AlNi5Co (I4mm, No. 107) | EAM (force field) (remark: doubtful: it relaxed to a cell whose proportions differ from the given one's by over 8%) | volume of the unit cell (14 atoms) 163.1 Å³ | volume per atom 11.65 Å³
TiScSi (Pnma, No. 62) | DFT-PBE | volume of the conventional unit cell 217.8 Å³ | number of formula units Z 4 | volume per atom 18.15 Å³
HgLiFrTe2 (I-4m2, No. 119) | PET-MAD-S 1.6 (machine-learned potential) | conventional cell volume 352.5 Å³ | number of formula units Z 2
antifluorite Na2Se (Fm-3m) | PET-OMAD-S (machine-learned potential) | cell volume (12 atoms) 312.0 Å³